Computed values

r2SCAN meta-GGA gives trigonal KBaPt2P2 (space group #164) a density of 7.22 g/cm³, an energy above competing phases of 132 meV/atom, a cohesive energy of 4.40 eV/atom and a states at Fermi level of 0.65 per eV per atom.
DFT (PBE) predicts that orthorhombic EuPdGa (space group #62) has a density of 8.48 g/cm³, an energy above competing phases of -38 meV/atom, a cohesive energy of 3.53 eV/atom and a states at Fermi level of 0.99 per eV per atom.
r2SCAN meta-GGA gives orthorhombic NaLi2Br3 (space group #36) a density of 2.76 g/cm³, an energy above competing phases of 30 meV/atom and a cohesive energy of 3.10 eV/atom.
r2SCAN meta-GGA predicts that orthorhombic MnIr2Al4 (space group #71) has a density of 8.77 g/cm³, an energy above competing phases of 192 meV/atom, a cohesive energy of 5.14 eV/atom and a states at Fermi level of 0.36 per eV per atom.
r2SCAN meta-GGA predicts that NdPt3Si2 (space group Imma) has a density of 12.56 g/cm³, an energy above competing phases of 159 meV/atom and a states at Fermi level of 0.42 per eV per atom.
r²SCAN+rVV10 predicts that tetragonal CsLaF4 (space group #99) has a density of 5.33 g/cm³, an energy above competing phases of 95 meV/atom and a cohesive energy of 5.37 eV/atom.
DFT (PBEsol) gives rhombohedral Li4BaAl (space group #166) a density of 2.12 g/cm³ and a states at Fermi level of 0.49 per eV per atom.
r²SCAN+rVV10 predicts that triclinic Pb6Te5I2 (space group #2) has a density of 7.36 g/cm³, an energy above competing phases of 31 meV/atom and a cohesive energy of 3.13 eV/atom.